Simulation summary

Within DFT-r2SCAN, Sr$_2$Pt$_2$Al [No. 43] is found to have a quadrupole coupling size (Al) of 8.29 MHz and a highest NQR line (Al) of 2.30 MHz.
SrCoAuP [No. 129] was studied in DFT-r2SCAN, where its quadrupole coupling size (Co) equals 26.4 MHz, its highest NQR line (Co) equals 5.65 MHz and its field gradient's asymmetry (P) equals 0.00.
Within DFT-r2SCAN, BaAgZnGe$_2$ [No. 119] is found to have a quadrupole coupling size (Ge) of 28.2 MHz and a highest NQR line (Ge) of 4.62 MHz.
Ba$_2$CaCu$_3$O$_6$ [No. 123] was studied in r²SCAN+U, where its quadrupole coupling size (Ca) equals 1.48 MHz and its highest NQR line (Ca) equals 0.316 MHz.
Cs$_2$RbInAs$_2$ [No. 72] was studied in r²SCAN+rVV10, where its quadrupole coupling size (Rb) equals 27.4 MHz, its highest NQR line (Rb) equals 13.9 MHz, its field gradient Vzz (In) equals 0.59 ×10²¹ V/m², its field gradient's asymmetry (In) equals 0.44, its quadrupole coupling size (In) equals 11.0 MHz and its highest NQR line (In) equals 1.81 MHz.
C7H4BrF2NO [P212121] was studied in r²SCAN+rVV10, where its quadrupole coupling size (N) equals 3.58 MHz, its highest NQR line (N) equals 3.18 MHz, its field gradient Vzz (Br) equals 76.6 ×10²¹ V/m², its field gradient's asymmetry (Br) equals 0.11, its quadrupole coupling size (Br) equals 571 MHz and its highest NQR line (Br) equals 286 MHz.
RbKOsCl$_6$ [No. 149] was studied in r²SCAN+rVV10, where its quadrupole coupling size (K) equals 2.39 MHz, its highest NQR line (K) equals 1.20 MHz, its field gradient Vzz (Cl) equals 18.5 ×10²¹ V/m², its field gradient's asymmetry (Cl) equals 0.23, its quadrupole coupling size (Cl) equals 36.6 MHz and its highest NQR line (Cl) equals 18.4 MHz.
Co$_2$Se$_2$ICl [No. 25] was studied in r²SCAN+rVV10, where its quadrupole coupling size (Cl) equals 24.6 MHz and its highest NQR line (Cl) equals 12.6 MHz.
Within r²SCAN+U+rVV10, RbLiMnCl$_4$ [No. 11] is found to have a quadrupole coupling size (Li) of 0.042 MHz, a highest NQR line (Li) of 0.023 MHz, a field gradient Vzz (Mn) of -5.35 ×10²¹ V/m², a field gradient's asymmetry (Mn) of 0.18, a quadrupole coupling size (Mn) of 42.7 MHz and a highest NQR line (Mn) of 12.7 MHz.
Within DFT-r2SCAN, HfZrTiNi2Pd2As4 [Pm] is found to have a quadrupole coupling size (Zr) of 6.15 MHz, a highest NQR line (Zr) of 1.84 MHz, a field gradient Vzz (Ti) of -1.46 ×10²¹ V/m², a field gradient's asymmetry (Ti) of 0.71, a quadrupole coupling size (Ti) of 8.72 MHz and a highest NQR line (Ti) of 1.77 MHz.
Within DFT-r2SCAN, BaLaMg$_6$ [No. 38] is found to have a quadrupole coupling size (La) of 22.4 MHz and a highest NQR line (La) of 4.71 MHz.
Within DFT-r2SCAN, NiZn$_2$Al$_6$ [No. 189] is found to have a quadrupole coupling size (Zn) of 14.1 MHz and a highest NQR line (Zn) of 4.22 MHz.
Within DFT-r2SCAN, EuPt2InSi [P4/nmm] is found to have a quadrupole coupling size (In) of 127 MHz, a highest NQR line (In) of 21.2 MHz, a field gradient Vzz (Si) of -1.72 ×10²¹ V/m² and a field gradient's asymmetry (Si) of 0.01.
Within r²SCAN+U, Sr$_6$Co$_2$RuO$_{12}$ [No. 12] is found to have a quadrupole coupling size (Ru) of 30.6 MHz and a highest NQR line (Ru) of 9.16 MHz.
potassium beryllium oxalate [No. 62] was studied in DFT-r2SCAN, where its quadrupole coupling size (Be) equals 0.321 MHz and its highest NQR line (Be) equals 0.161 MHz.
Ba2PdAg3Sb4 [P-4m2] was studied in r²SCAN+rVV10, where its quadrupole coupling size (Pd) equals 10.6 MHz and its highest NQR line (Pd) equals 3.18 MHz.
Within DFT-r2SCAN, TiNiB [No. 63] is found to have a quadrupole coupling size (Ni) of 17.2 MHz, a highest NQR line (Ni) of 8.58 MHz, a field gradient Vzz (B) of -0.25 ×10²¹ V/m², a field gradient's asymmetry (B) of 0.90, a quadrupole coupling size (B) of 0.241 MHz and a highest NQR line (B) of 0.136 MHz.
Within DFT-r2SCAN, LaCoNiP$_2$ [No. 119] is found to have a quadrupole coupling size (Co) of 30.2 MHz, a highest NQR line (Co) of 6.48 MHz, a field gradient Vzz (Ni) of -2.00 ×10²¹ V/m², a field gradient's asymmetry (Ni) of 0.00, a quadrupole coupling size (Ni) of 7.83 MHz and a highest NQR line (Ni) of 3.92 MHz.
Within r²SCAN+rVV10, C$_{10}$H$_{10}$Na$_2$O$_8$S$_2$ [No. 14] is found to have a quadrupole coupling size (S) of 1.84 MHz and a highest NQR line (S) of 1.01 MHz.
Within DFT-r2SCAN, YCuSnSeS$_2$ [No. 63] is found to have a quadrupole coupling size (S) of 4.03 MHz and a highest NQR line (S) of 2.03 MHz.
Within DFT-r2SCAN, SrPd$_2$As$_2$ [No. 123] is found to have a quadrupole coupling size (As) of 124 MHz and a highest NQR line (As) of 62.0 MHz.
SrNi$_2$IrGa$_4$ [No. 166] was studied in DFT-r2SCAN, where its quadrupole coupling size (Ni) equals 5.25 MHz and its highest NQR line (Ni) equals 2.63 MHz.
Sr$_4$CaF$_{10}$ [No. 87] was studied in DFT-r2SCAN, where its quadrupole coupling size (Ca) equals 0.021 MHz and its highest NQR line (Ca) equals 0.004 MHz.
Within DFT-r2SCAN, La$_2$Au$_6$Ga$_3$ [No. 167] is found to have a quadrupole coupling size (Ga) of 14.1 MHz and a highest NQR line (Ga) of 7.17 MHz.
Within DFT-r2SCAN, CaPt$_5$Sb$_2$ [No. 71] is found to have a quadrupole coupling size (Sb) of 224 MHz and a highest NQR line (Sb) of 66.6 MHz.
BiIn$_2$Se$_4$ [No. 87] was studied in r²SCAN+rVV10, where its quadrupole coupling size (In) equals 92.5 MHz, its highest NQR line (In) equals 15.4 MHz, its field gradient Vzz (Se) equals -11.6 ×10²¹ V/m² and its field gradient's asymmetry (Se) equals 0.48.
Na$_2$CuMnI$_6$ [No. 146] was studied in r²SCAN+U+rVV10, where its quadrupole coupling size (Mn) equals 3.56 MHz and its highest NQR line (Mn) equals 1.07 MHz.
Within DFT-r2SCAN, Sr$_3$MgAl [No. 63] is found to have a quadrupole coupling size (Al) of 1.43 MHz and a highest NQR line (Al) of 0.425 MHz.
GaTaO4 [Pna21] was studied in DFT-r2SCAN, where its quadrupole coupling size (Ta) equals 1600 MHz and its highest NQR line (Ta) equals 331 MHz.
Within DFT-r2SCAN, BiRe$_3$O$_{12}$ [No. 161] is found to have a quadrupole coupling size (Re) of 481 MHz and a highest NQR line (Re) of 136 MHz.
Li2CaSiS4 [I-42m] was studied in DFT-r2SCAN, where its quadrupole coupling size (Ca) equals 0.622 MHz, its highest NQR line (Ca) equals 0.133 MHz, its field gradient Vzz (Si) equals 0.41 ×10²¹ V/m², its field gradient's asymmetry (Si) equals 0.00, its field gradient Vzz (S) equals 10.3 ×10²¹ V/m² and its field gradient's asymmetry (S) equals 0.34.
C$_6$H$_9$NO$_7$S [No. 2] was studied in r²SCAN+rVV10, where its quadrupole coupling size (S) equals 2.79 MHz and its highest NQR line (S) equals 1.43 MHz.